First-principles data

- Dy$_3$Au$_3$Sb$_4$ in I$\bar{4}$3d, no. 220, 600 K: r2SCAN ω at 50% κ$_{ph}$ accumulation (100 nm grains) 29 cm⁻¹, ω at 90% κ$_{ph}$ accumulation (100 nm grains) 76 cm⁻¹
- Zr$_8$MnGa$_2$ in Immm, no. 71: r2SCAN worst-axis ρ$_{0λ}$ 37.6 ×10⁻¹⁶ Ω m²
- hexagonal Tb(0001) contact on tetragonal SnO$_2$(100): r2SCAN+rVV10 with HSE06 band edges (remark: this method failed a lab check: a barrier's change between two metals on one substrate; 4f levels left out) n-SBH -0.78 eV, p-SBH 3.64 eV
- Ni$_4$CoTe$_8$ (0001) surface in P$\bar{3}$m1, no. 164: the study of adsorption in HSE06 (starting from r2SCAN's structures) E$_{ad}$ of Cl using HSE06 -1.00 eV
- LaHfIr$_2$Zn in I$\bar{4}$m2, no. 119: r2SCAN Im ε$_{inter}$ at ħω = 0.5 eV 64, Im ε$_{inter}$ at ħω = 0.75 eV 49, Im ε$_{inter}$ at ħω = 1 eV 38, Im ε$_{inter}$ at ħω = 1.25 eV 26, Im ε$_{inter}$ at ħω = 1.5 eV 19, Im ε$_{inter}$ at ħω = 2 eV 23
- rocksalt tantalum carbide in Fm$\bar{3}$m, no. 225: r2SCAN Im ε$_{inter}$ at ħω = 3 eV 5.5, Im ε$_{inter}$ at ħω = 5 eV 17
- K3Ta3O6(BO3)2 in P-62m: r2SCAN minimum boron–oxygen bond distance d$_{min}$ 1.37 Å, minimum tantalum–oxygen bond distance d$_{min}$ 1.94 Å, minimum potassium–oxygen bond distance d$_{min}$ 2.78 Å
- KSn(C$_2$O$_4$)F (111) surface in P2$_1$/c, no. 14, outermost layer Sn, subsurface a half layer of O, O, F and K, from the bulk band edges: r2SCAN+rVV10 E$_{vac}$ − E$_{CBM}$ 2.96 eV